DFT results

| Formula | Symmetry | Functional | Result |
|---|---|---|---|
| KVCl3 | P63/mmc | HSE06 hybrid DFT | size of the largest magnetic moment inside any vanadium atomic sphere 2.43 μ_B |
| monoclinic LiPtS₂O₈ | C2/m, No. 12 | HSE06 hybrid DFT | size of the largest magnetic moment inside any platinum atomic sphere 0.57 μ_B |
| triclinic C₁₄H₂₀CuN₄O₁₂Zn | P1̄, No. 2 | HSE06 hybrid DFT | size of the largest magnetic moment inside any copper atomic sphere 0.70 μ_B |
| monoclinic Ni₃SbP₄O₁₆ | Pm, No. 6 | HSE06 hybrid DFT | size of the largest magnetic moment inside any nickel atomic sphere 1.72 μ_B; size of the largest magnetic moment inside any oxygen atomic sphere 0.18 μ_B |
| orthorhombic InFeCaO₄ | Cmcm, No. 63 | HSE06 hybrid DFT | size of the largest magnetic moment inside any iron atomic sphere 3.80 μ_B; size of the largest magnetic moment inside any oxygen atomic sphere 0.16 μ_B |
| Sr2CaTaO6 | C2/m | HSE06 hybrid DFT | size of the largest magnetic moment inside any oxygen atomic sphere 0.26 μ_B |
| Cs5N2I4 | P2/m | HSE06 hybrid DFT | size of the largest magnetic moment inside any nitrogen atomic sphere 0.14 μ_B |
| orthorhombic Co₂AsP | Pmc2₁, No. 26 | HSE06 hybrid DFT | size of the largest magnetic moment inside any cobalt atomic sphere 0.64 μ_B |
| monoclinic MnRb₃O₃ | P2₁/c, No. 14 | HSE06 hybrid DFT | size of the largest magnetic moment inside any manganese atomic sphere 3.12 μ_B |
| tetragonal WFr₂OCl₅ | I4mm, No. 107 | HSE06 hybrid DFT | size of the largest magnetic moment inside any tungsten atomic sphere 0.31 μ_B |
| tetragonal PaCaLi₂F₈ | I4̄, No. 82 | HSE06 hybrid DFT | size of the largest magnetic moment inside any protactinium atomic sphere 0.82 μ_B |
| triclinic C₁₀H₂₄CoN₂O₁₆S₂ | P1̄, No. 2 | HSE06 hybrid DFT | size of the largest magnetic moment inside any cobalt atomic sphere 2.63 μ_B |